Simulation summary

With vdW-DF3-opt2, we obtain for scheelite-type BaWO4 (I41/a) a volume of the conventional unit cell (24 atoms) of 403.7 Å³ and a volume per atom of 16.82 Å³.

With PET-OMat-S (machine-learned potential), we obtain for Heusler Co2MnSb a unit cell volume of 216.6 Å³ and a number of formula units Z of 4.

With PBE+rVV10L, we obtain for CNb2 (#164) a volume of the unit cell of 42.15 Å³ and a number of atoms in the cell of 3.

Calculations on thortveitite-type O7Si2Y2 with SevenNet-0 (machine-learned potential) yield a volume of the conventional unit cell (Z = 2) of 295.7 Å³.

Calculations on GePdSiZr (#31) with r2SCAN+SOC yield a unit cell volume of 132.7 Å³, a number of atoms in the cell of 8 and a volume per atom of 16.59 Å³.

Calculations on GeMg6Se8 (#225) with r2SCAN+rVV10 yield a cell volume (Z = 4) of 1279 Å³ and a volume per atom of 21.32 Å³.

Calculations on face-centered cubic Tc with r2SCAN yield a unit cell volume of 57.14 Å³ and a number of atoms in the cell of 4.

With MACE-MPA-0 (machine-learned potential), we obtain for hexagonal CW (#187) a unit cell volume of 20.47 Å³ and a number of atoms in the cell of 2.